First-principles data

Crystal & Symmetry & Functional & Remark & Result \\
\hline
CsTlCd$_{2}$Cl$_{6}$ & #187 & DFT-r2SCAN & - & unit cell volume (Z = 1) 293.6 Å³; volume per atom 29.36 Å³ \\
Ru4Cu3Ag2 & Imm2 & DFT-PBEsol & - & unit cell volume 241.8 Å³; number of atoms in the cell 18 \\
WMo$_{2}$Si$_{6}$ & #21 & DFT-PBEsol & - & volume of the conventional unit cell 238.8 Å³; number of formula units Z 2 \\
BaCu$_{2}$O$_{3}$ & #10 & DFT-PBEsol & doubtful: it relaxed to a cell whose proportions differ from the given one's by over 8% & volume of the conventional unit cell 87.86 Å³; number of atoms in the cell 6; volume per atom 14.64 Å³ \\
Zn$_{4}$SSe$_{2}$Te & #42 & DFT-PBE & - & unit cell volume 769.4 Å³; number of formula units Z 4 \\
rocksalt chromium monocarbide & - & DFT-PBEsol & - & unit cell volume (8 atoms) 65.54 Å³ \\
Mn$_{3}$(SeO$_{3}$)$_{4}$ & #2 & r²SCAN+U+rVV10 & - & unit-cell volume (38 atoms) 529.0 Å³; volume per atom 13.92 Å³ \\
Ga2AsSb & P3m1 & DFT-PBE & - & conventional cell volume 107.5 Å³; number of atoms in the cell 4; volume per atom 26.87 Å³ \\
TiRu$_{2}$RhAl$_{2}$ & #65 & DFT-r2SCAN & - & volume of the unit cell 163.7 Å³; number of formula units Z 2 \\
TiPtGe & #186 & SOGGA & - & volume of the conventional unit cell 93.67 Å³; number of formula units Z 2; volume per atom 15.61 Å³ \\
Na$_{2}$PbS$_{2}$ & #164 & DFT-r2SCAN & - & unit-cell volume (10 atoms) 243.4 Å³; volume per atom 24.34 Å³ \\
SrCuGa & #198 & DFT-r2SCAN & - & unit cell volume 283.0 Å³; number of atoms in the cell 12 \\
Pb$_{5}$SiC$_{4}$ & #8 & PET-MAD-S 1.6 (machine-learned potential) & - & unit cell volume (Z = 2) 484.0 Å³ \\
Ta$_{2}$NbWC$_{3}$ & #160 & DFT-PBEsol & - & unit cell volume (hexagonal axes, Z = 3) 248.6 Å³ \\
V2Te3Se & Pm & r²SCAN+rVV10 & - & volume of the unit cell 146.6 Å³; number of atoms in the cell 6 \\
hafnium nitride iodide & #129 & LDA+SOC & - & unit-cell volume 123.6 Å³; number of formula units Z 2 \\